Calculated properties

compound	symmetry	case	functional	result	lab value
orthorhombic In2 Mg1 Ti5	Amm2, orthorhombic	-	r2SCAN	energy above the convex hull 25 meV/atom; atomization energy per atom 3.90 eV/atom; DOS at the Fermi level 0.47 per eV per atom; bare electronic specific heat coefficient γ 8.96 mJ/(mol K²); ρ 5.40 g/cm^3	-
Ni3PdSi8	Pm-3m	-	r2SCAN	mean linear thermal expansivity at 300 K 10.40 ppm/K; Grüneisen parameter at 300 K 1.800; C$_{P}$(T = 300 K) 266.6 J/(mol K); entropy S at T = 298.15 K 275.0 J/(mol K)	-
CdGeP$_{2}$ chalcopyrite	-	-	PET-OMAD-S (machine-learned potential)	mean linear thermal expansivity at 300 K 5.107 ppm/K; Grüneisen parameter at 300 K 0.653; C$_{P}$(T = 300 K) 89.64 J/(mol K); entropy S at T = 298.15 K 123.16 J/(mol K)	linear thermal expansion coefficient = 3.2 10⁻⁶/K (300 K), standard entropy = 135.6 J/(mol K)
Pt2Mo-type VNi$_{2}$	Immm, orthorhombic	-	r2SCAN	S$_{vib}$ at 50 K 3.3 J/(mol K); S$_{vib}$ at 100 K 18.9 J/(mol K); S$_{vib}$ at 200 K 53.7 J/(mol K); S$_{vib}$ at 298 K 79.8 J/(mol K); S$_{vib}$ at 600 K 129.6 J/(mol K); S$_{vib}$ at 1000 K 167.1 J/(mol K)	-
trigonal Ba1 P2 Pd2 Y1	P$\bar{3}$m1, trigonal	-	r2SCAN	energy above the convex hull 0.0 meV/atom; atomization energy per atom 4.78 eV/atom; DOS at the Fermi level 0.22 per eV per atom; bare electronic specific heat coefficient γ 3.18 mJ/(mol K²); ρ 6.45 g/cm^3	-
cubic Hf1 K2 O6 Ru1	Fm$\bar{3}$m, cubic	lattice parameters set to K$_{2}$NbRuO$_{6}$ values	PBEsol+DMFT	γ 29.52 mJ/(mol K²)	-
orthorhombic F5 Nb1	Pmc2$_{1}$, orthorhombic	-	r²SCAN+rVV10	Cv (T = 50 K) 36.6 J/(mol K); Cv (T = 100 K) 69.0 J/(mol K); Cv (T = 200 K) 102.6 J/(mol K); Cv (T = 298 K) 120.0 J/(mol K); Cv (T = 600 K) 139.8 J/(mol K); Cv (T = 1000 K) 145.8 J/(mol K)	F5 Nb1 (C2/m): heat capacity = 32.2 cal/(mol K) (298 K)
tetragonal ordered In$_{0.2}$Ga$_{0.4}$Al$_{0.4}$	P4/mbm, tetragonal	-	r2SCAN	energy above the convex hull 110 meV/atom; atomization energy per atom 2.94 eV/atom; DOS at the Fermi level 0.39 per eV per atom; bare electronic specific heat coefficient γ 0.92 mJ/(mol K²); ρ 5.40 g/cm^3	-